Calculated properties

Q: What does r2SCAN give for Sc2Pt4ZnSi3 (P-4m2, tetragonal)?
A: The ε′(633 nm) is -2.0 and the imaginary part of the relative permittivity at 633 nm is 14.